{"compound": "Pb3Sn2SeTe4", "space_group": "I4/mmm", "method": "MACE-MPA-0 (machine-learned potential)", "unit-cell volume (Z = 2) [Å³]": 666.8}
{"compound": "RbCuZnS2", "space_group": "Cmme, orthorhombic", "method": "DFT-r2SCAN", "cell volume (Z = 4) [Å³]": 463.8}
{"compound": "NaScO2", "space_group": "I41/amd, tetragonal", "method": "DFT-PBEsol", "volume of the unit cell (16 atoms) [Å³]": 179.9}
{"compound": "P2Se2S", "space_group": "C2, monoclinic", "method": "r²SCAN+rVV10", "unit cell volume (Z = 4) [Å³]": 506.4, "volume per atom [Å³]": 25.32}
{"compound": "Li6Zn5Sn", "space_group": "Immm", "method": "SG4", "unit-cell volume (24 atoms) [Å³]": 356.7, "volume per atom [Å³]": 14.86}
{"compound": "lakargiite (CaZrO3)", "method": "r²SCAN+rVV10", "cell volume [Å³]": 255.8, "number of formula units Z": 4}
{"compound": "CuSe2O5", "space_group": "C2/c", "method": "r²SCAN+D3(BJ)", "remark": "not the ground state", "cell volume V [Å³]": 437.7, "number of atoms in the cell": 32, "volume per atom [Å³]": 13.68}
{"compound": "Rh5CuAl6", "space_group": "Cmmm, orthorhombic", "method": "DFT-r2SCAN", "cell volume [Å³]": 316.7, "number of atoms in the cell": 24, "volume per atom [Å³]": 13.20}
{"compound": "Sn2Cl3Br", "space_group": "Cmcm, orthorhombic", "method": "r²SCAN+rVV10", "unit cell volume [Å³]": 799.0, "number of atoms in the cell": 24, "volume per atom [Å³]": 33.29}
{"compound": "CrGa2", "space_group": "P4/mmm", "method": "DFT-r2SCAN", "volume of the conventional unit cell [Å³]": 51.42, "number of atoms in the cell": 3}
{"compound": "β-YAl3", "method": "mBEEF", "unit-cell volume (hexagonal axes) [Å³]": 696.5, "number of formula units Z": 9, "volume per atom [Å³]": 19.35}
{"compound": "MoSi2-type Au2Al", "space_group": "I4/mmm", "method": "DFT-PBEsol", "unit cell volume [Å³]": 96.85, "number of atoms in the cell": 6}
{"compound": "delafossite CuInO2", "method": "TM", "unit cell volume (hexagonal axes, 12 atoms) [Å³]": 165.7, "volume per atom [Å³]": 13.80}
{"compound": "B2CS", "space_group": "R3m, rhombohedral", "method": "r²SCAN+rVV10", "unit cell volume (hexagonal axes, 12 atoms) [Å³]": 132.4}
{"compound": "LiZnP", "space_group": "P4/nmm, tetragonal", "method": "DFT-r2SCAN", "unit-cell volume [Å³]": 96.00, "number of atoms in the cell": 6}
{"compound": "MgZnO2", "space_group": "P4/mmm, tetragonal", "method": "DFT-r2SCAN", "unit cell volume [Å³]": 38.13, "number of formula units Z": 1}
{"compound": "HfTe2", "space_group": "P63mc, hexagonal", "method": "DFT (LDA)", "conventional cell volume [Å³]": 168.6, "number of formula units Z": 2}
{"compound": "CsLiMoO4", "space_group": "P3, trigonal", "method": "r²SCAN+U", "unit cell volume [Å³]": 138.6, "number of formula units Z": 1}
{"compound": "beta-NaFeO2-type LiInS2", "method": "B3LYP", "cell volume [Å³]": 380.0, "number of formula units Z": 4}
{"compound": "CuAlS2", "space_group": "P63/mmc", "method": "MACE-MPA-0 (machine-learned potential)", "conventional cell volume (Z = 2) [Å³]": 149.8}
{"compound": "CuRhSnS4", "space_group": "P4122, tetragonal", "method": "DFT-HSE06", "conventional cell volume [Å³]": 523.0, "number of atoms in the cell": 28, "volume per atom [Å³]": 18.68}
{"compound": "Tl2HgMnBr6", "space_group": "P-1, triclinic", "method": "r²SCAN+U+rVV10", "unit cell volume [Å³]": 306.2, "number of formula units Z": 1}
{"compound": "Sr2MnO4", "space_group": "I4/mmm", "method": "DFT-PBE", "remark": "not the ground state", "cell volume (14 atoms) [Å³]": 184.7}
{"compound": "Cu2HgSnS4", "space_group": "I-4", "method": "r²SCAN+rVV10", "unit-cell volume (16 atoms) [Å³]": 336.3}